First-principles data

We ran PBEsol+DMFT on hexagonal SrNiO3 (P6_3/mmc, No. 194) and found that its largest lasting moment of a d shell in the paramagnet is 0.000 μB and its largest instantaneous moment of a d shell is 1.175 μB.
We ran PBEsol+DMFT on cubic ScHfIrCo (F-43m, No. 216) (-2% (110) biaxial strain) and found that its largest lasting moment of a d shell in the paramagnet is 0.563 μB, its largest instantaneous moment of a d shell is 1.483 μB and its mass enhancement of the quasiparticles is 1.741.
When hexagonal TiN (P-6m2, No. 187) (in the MoN lattice) is calculated with PBEsol+DMFT, the largest lasting moment of a d shell in the paramagnet is 0.240 μB, the largest instantaneous moment of a d shell is 1.435 μB and the mass enhancement of the quasiparticles is 1.305.
When the (001) tetragonal TaNi surface (P4/nmm, No. 129) (5.8 Å thick film) is calculated with PBEsol+DMFT, the largest lasting moment of a d shell in the paramagnet is 0.054 μB, the largest instantaneous moment of a d shell is 1.061 μB and the mass enhancement of the quasiparticles is 1.074.
When Ti2NbCo4Ag (P2/m) is calculated with PBEsol+DMFT, the largest lasting moment of a d shell in the paramagnet is 0.429 μB, the largest instantaneous moment of a d shell is 1.746 μB and the mass enhancement of the quasiparticles is 1.522.
When Mn4CrSe8 (R-3m) is calculated with PBEsol+DMFT, the largest lasting moment of a d shell in the paramagnet is 4.310 μB and the largest instantaneous moment of a d shell is 4.376 μB.
We ran PBEsol+DMFT on Nb2PtAl3 (R-3m) and found that its largest lasting moment of a d shell in the paramagnet is 0.088 μB, its largest instantaneous moment of a d shell is 1.745 μB and its mass enhancement of the quasiparticles is 1.090.
We ran PBEsol+DMFT on trigonal Cr4Mn2CAs (P-3m1, No. 164) and found that its largest lasting moment of a d shell in the paramagnet is 0.589 μB, its largest instantaneous moment of a d shell is 2.145 μB and its mass enhancement of the quasiparticles is 1.488.